## Ag2As2S3Se3 (space group Cm, monoclinic)
DFT (PBE) results
volume of the conventional unit cell: 527.4 Å³
number of atoms in the cell: 20

## Sc2ZrGa6 (space group P6/mmm)
r2SCAN meta-GGA results
volume of the conventional unit cell (9 atoms): 157.2 Å³
volume per atom: 17.47 Å³

## CdHg3Te4 (space group R3m)
DFT (PBEsol) results
volume of the conventional unit cell (hexagonal axes): 825.9 Å³
number of atoms in the cell: 24

## ScV2Ge (space group Cmcm, orthorhombic)
r2SCAN meta-GGA results
volume of the conventional unit cell: 776.2 Å³
number of formula units Z: 12
volume per atom: 16.17 Å³

## CsCeCdSe3 (space group Cmcm, orthorhombic)
HSE06+D3 results
volume of the conventional unit cell: 754.8 Å³
number of atoms in the cell: 24

## Mg2SiO4 (space group Fd-3m)
AM05 results
volume of the conventional unit cell: 535.1 Å³
number of formula units Z: 8

## RbNaSe (space group F-43m, cubic)
r2SCAN meta-GGA results
volume of the conventional unit cell (12 atoms): 430.7 Å³

## ZrPt3S8 (space group P-3m1, trigonal)
r2SCAN+rVV10 results
volume of the conventional unit cell (12 atoms): 235.1 Å³

## Sr3Ga3Ge2NbO14 (space group P321, trigonal)
DFT (PBEsol) results
volume of the conventional unit cell (Z = 1): 309.1 Å³

## BaZrF6 (space group Cmme)
PET-OMat-S (machine-learned potential) results
volume of the conventional unit cell: 500.2 Å³
number of atoms in the cell: 32
volume per atom: 15.63 Å³

## CoMnO2(BO3) (space group P21/c)
r2SCAN+U results
volume of the conventional unit cell: 270.4 Å³
number of formula units Z: 4

## CdSnAs2 (space group Ama2, orthorhombic)
r2SCAN meta-GGA results
volume of the conventional unit cell (32 atoms): 914.2 Å³

## Na2Li2HfO4 (space group C2/m, monoclinic)
DFT (PBEsol) results
volume of the conventional unit cell (Z = 2): 213.7 Å³

## Mo4Se3Te5 (space group Pm, monoclinic)
PBE+D3(BJ) results
volume of the conventional unit cell: 274.0 Å³
number of formula units Z: 1
volume per atom: 22.84 Å³

## HfSn2GeO8 (space group C2/m, monoclinic)
OFR2 results
volume of the conventional unit cell: 276.0 Å³
number of atoms in the cell: 24

## CeMn2GaO6 (space group R3)
r2SCAN+U results
volume of the conventional unit cell (hexagonal axes): 340.8 Å³
number of formula units Z: 3
volume per atom: 11.36 Å³

## GeSi11 (space group Cm, monoclinic)
GFN1-xTB (tight binding) results
volume of the conventional unit cell: 533.0 Å³
number of formula units Z: 2

## ScTa2Al4 (space group I4/mmm, tetragonal)
MS-B86bl results
volume of the conventional unit cell (14 atoms): 248.9 Å³
volume per atom: 17.78 Å³

## HfZrTiO6 (space group Imm2, orthorhombic)
MACE-MPA-0 (machine-learned potential) results
volume of the conventional unit cell: 190.8 Å³
number of formula units Z: 2

## LaVS4 (space group I41/acd, tetragonal)
r2SCAN+rVV10 results
volume of the conventional unit cell (Z = 16): 2432 Å³
volume per atom: 25.33 Å³

## Cs2MgSnTe4 (space group I-42m, tetragonal)
HSE06 hybrid DFT results
volume of the conventional unit cell (Z = 2): 648.4 Å³

## BaCuSb (space group P63/mmc, hexagonal)
HSE06 hybrid DFT results
volume of the conventional unit cell (Z = 2): 176.6 Å³

## Ti2CN (space group P4/mmm, tetragonal)
DFT (PBE) results
volume of the conventional unit cell: 39.35 Å³
number of atoms in the cell: 4

## Ca2Pd5Zn2Bi (space group P4/mbm, tetragonal)
r2SCAN meta-GGA results
volume of the conventional unit cell: 368.8 Å³
number of formula units Z: 2

## Sr3La3Bi2Se4 (space group P-3m1)
rev-vdW-DF2 results
volume of the conventional unit cell: 382.2 Å³
number of formula units Z: 1

## NiAg7 (space group Fm-3m, cubic)
OFR2 results
volume of the conventional unit cell: 510.8 Å³
number of formula units Z: 4
volume per atom: 15.96 Å³

## YAlSiO5 (space group P21/c)
r2SCAN meta-GGA results
volume of the conventional unit cell (Z = 4): 396.2 Å³
volume per atom: 12.38 Å³

## GaAlB2As4 (space group Cm)
PET-MAD-S 1.6 (machine-learned potential) results
volume of the conventional unit cell (16 atoms): 286.1 Å³

## Li3CaRu2Ga6 (space group R3m, rhombohedral)
HSE06 hybrid DFT results
volume of the conventional unit cell (hexagonal axes, 36 atoms): 607.4 Å³

## MgGa2SiAs4 (space group Fmm2, orthorhombic)
DFT (PBEsol) results
volume of the conventional unit cell (32 atoms): 738.7 Å³
volume per atom: 23.08 Å³

## Mg2TeSO8 (space group P-4m2)
SevenNet-l3i5 (machine-learned potential) results
volume of the conventional unit cell: 281.6 Å³
number of formula units Z: 1

## Ba2RhC2 (space group P-3m1, trigonal)
r2SCAN meta-GGA results
volume of the conventional unit cell (Z = 1): 117.8 Å³